Simulation summary

* ScNb<sub>4</sub>Fe<sub>5</sub> (P4/mmm): r2SCAN magnetic moment per atom 0.37 Bohr magnetons per atom
* Ti<sub>2</sub>VO<sub>3</sub>(PO<sub>4</sub>) (P1): r2SCAN+U n-type DOS effective mass 9.7 m_0, N<sub>c</sub> at 300 K 7.5e+20 cm^-3, energy distance to the next-lowest conduction band with the same spin orientation 0.01 eV, hole density-of-states effective mass 30 m_0, valence band effective density of states N<sub>v</sub> at 300 K 4.1e+21 cm^-3, VB1–VB2 splitting in the spin channel of the VBM 0.25 eV
* Cd2B2O5 (P-1), Ge on B's site, site 2i at 0.33 0.33 0.66: r2SCAN with HSE06 band edges E<sub>ZPL</sub> (hole capture, initial charge -1) 2.85 eV, relaxation energy for hole capture in charge state -1 1.08 eV, average vibrational quantum for hole capture by a center of charge -1 67 meV, lower limit of the Huang-Rhys parameter for hole capture at q = -1 16.1, peak photon energy emitted if hole capture by the -1 charge state is radiative 1.78 eV
* BaAgAuSiTe4 (C2): r2SCAN + SOC (remark: The undoped crystal's own electrons and holes change the coefficient by 10 μV/K or more up to 10¹⁸ per cm³ at 300 K, up to 10¹⁹ at 600 K and up to 10¹⁹ at 900 K, and the second set's often at heavier doping and lower temperature too. Those values hang on the gap, and on giving electrons and holes the same relaxation time. r2SCAN usually makes a gap too narrow. HSE06 gives these bands a gap of 0.44 eV) σ<sub>3</sub>/τ (undoped, 300 K) 0.010 ×10¹⁸ per Ω m s, σ<sub>3</sub>/τ (undoped, 600 K) 0.30 ×10¹⁸ per Ω m s, σ<sub>3</sub>/τ (undoped, 900 K) 1.1 ×10¹⁸ per Ω m s